Computed values

Task: estimate the PET-OMat-S (machine-learned potential) result for PdNiGeSi (Pmn21, No. 31).
Answer: conventional cell volume 115.4 Å³ and number of formula units Z 2

Task: estimate the DFT-r2SCAN result for ReOs3Ir3 (P63/m, No. 176).
Answer: conventional cell volume 198.0 Å³ and number of atoms in the cell 14

Q: What does optB86b-vdW give for TlI-type SnS?
A: The conventional cell volume is 191.5 Å³ and the number of formula units Z is 4.

Q: What does MACE-MPA-0 (machine-learned potential) give for Mg3ZnS2Se2 (P3m1, No. 156)?
A: The conventional cell volume is 195.0 Å³ and the number of formula units Z is 1.

Task: estimate the DFT-r2SCAN result for Ta2V4O13 (C2/m).
Answer: conventional cell volume (Z = 2) 476.5 Å³ and volume per atom 12.54 Å³

Q: What does DFT-r2SCAN give for SrHg2 (P6/mmm, No. 191)?
A: The conventional cell volume (3 atoms) is 85.89 Å³ and the volume per atom is 28.63 Å³.

Task: estimate the DFT-PBE result for Ba2Sn (Pnma, No. 62).
Answer: conventional cell volume 538.0 Å³ and number of atoms in the cell 12

Task: estimate the SevenNet-0 (machine-learned potential) result for VMn2Ga (Fm-3m, No. 225).
Answer: conventional cell volume (16 atoms) 197.5 Å³